Calculated properties

compound & space group & method & mean atomic volume of the MLFF-optimized structure [Å3/atom] & ML-potential energy of formation for structures optimised with the same potential [eV/atom] & energy relative to competing phases from a machine-learning potential at its own optimized geometries [meV/atom] \\
\hline
Mo$_2$PN$_4$ & Fd-3m & the learned potential PET-MAD, at its own relaxed structure and not DFT's & 9.84 & -0.573 & -66 \\
TlHfPSe6 & P21/c & the learned potential PET-MAD, at its own relaxed structure and not DFT's & 30.13 & -0.642 & 36 \\